Computed values

Formula  Space group  Method  Result
CoPdPt2Cu10  Pm  EAM (force field)  unit cell volume (Z = 1) 172.8 Å³
Cs4Li4Se3S  Cm  HSE06 hybrid DFT  unit cell volume 919.6 Å³; number of atoms in the cell 24
HfPdAl  P-62c, hexagonal  r2SCAN meta-GGA  volume of the conventional unit cell 311.0 Å³; number of atoms in the cell 18; volume per atom 17.28 Å³
trigonal potassium hexafluorogermanate  -  r²SCAN+rVV10  cell volume 121.9 Å³; number of formula units Z 1; volume per atom 13.54 Å³
RhCu5  P2/m, monoclinic  SevenNet-l3i5 (machine-learned potential)  volume of the conventional unit cell (Z = 1) 74.42 Å³
BaScBSe4  P21/m  r2SCAN meta-GGA  volume of the unit cell (14 atoms) 340.2 Å³; volume per atom 24.30 Å³
MgZnC  F-43m, cubic  r2SCAN meta-GGA  volume of the conventional unit cell (Z = 4) 144.7 Å³; volume per atom 12.06 Å³
Nb3W5  I-4m2, tetragonal  r2SCAN meta-GGA  unit cell volume 264.5 Å³; number of formula units Z 2
BaPbZr2O6  P4/mmm, tetragonal  DFT (PBEsol)  cell volume 144.3 Å³; number of formula units Z 1
InAlAsP  Pmm2  DFT (PBEsol)  unit cell volume 96.09 Å³; number of formula units Z 1
Se2S  P21/c  r2SCAN meta-GGA  volume of the unit cell (Z = 4) 355.4 Å³
C10H14N4O3  P-1, triclinic  rVV10  cell volume V (62 atoms) 571.2 Å³
sulvanite Cu3NbTe4  P-43m  DFT (PBE)  volume of the unit cell (8 atoms) 216.7 Å³; volume per atom 27.09 Å³
Ga4Te3S  Cm, monoclinic  r²SCAN+D3(BJ)-ATM  volume of the unit cell 455.4 Å³; number of formula units Z 2
Mg3ZnSi4O12  C2  SevenNet-0 (machine-learned potential)  conventional cell volume (40 atoms) 575.2 Å³; volume per atom 14.38 Å³
GaP2  Pa-3  HSE06 hybrid DFT  volume of the unit cell (12 atoms) 213.2 Å³
rock-salt SnSe  Fm-3m  SCAN+rVV10  volume of the conventional unit cell (Z = 4) 215.7 Å³
Pt5Au3Zn4  P2/m, monoclinic  r2SCAN meta-GGA  volume of the unit cell 364.1 Å³; number of formula units Z 2; volume per atom 15.17 Å³
Ca2MgP2  Pnma, orthorhombic  r2SCAN meta-GGA  cell volume (Z = 4) 474.2 Å³
germanium  -  PET-OMat-S (machine-learned potential)  volume of the unit cell 191.9 Å³; number of atoms in the cell 8
Ag8In8OTe15  C2, monoclinic  r2SCAN meta-GGA  unit cell volume 2081 Å³; number of atoms in the cell 64
LiCaIr4Ge4  P4/mmm, tetragonal  r2SCAN meta-GGA  conventional cell volume (Z = 1) 175.3 Å³; volume per atom 17.53 Å³
MgB2ZrO6  R-3, rhombohedral  MACE-MPA-0 (machine-learned potential)  unit cell volume (hexagonal axes, 30 atoms) 309.1 Å³
Cs2Nb2TeSSe4  P1, triclinic  DFT (PBEsol)  unit cell volume 325.2 Å³; number of formula units Z 1
Ti3Ir2Cu2Al  Pmm2, orthorhombic  PET-OMat-S (machine-learned potential)  unit-cell volume 119.3 Å³; number of formula units Z 1
PdIn5  P4/mmm, tetragonal  DFT (PBEsol)  unit cell volume (Z = 1) 148.1 Å³; volume per atom 24.68 Å³
Co2PdNi  P21/m  DFT (PBEsol)  volume of the unit cell (Z = 2) 93.02 Å³
RuNi  P4/mmm  SevenNet-0 (machine-learned potential)  unit cell volume (Z = 1) 25.00 Å³; volume per atom 12.50 Å³
AgAlSSe  Cc, monoclinic  DFT (PBEsol)  unit-cell volume 357.2 Å³; number of formula units Z 4
CuAlSTe  Cc, monoclinic  DFT (PBEsol)  unit cell volume 351.9 Å³; number of atoms in the cell 16
tetragonal calcium chloride  -  DFT (PBEsol)  unit cell volume 166.7 Å³; number of atoms in the cell 6
Ti2AlN  P6_3/mmc, hexagonal  DFT (PBEsol)  cell volume V (Z = 2) 102.9 Å³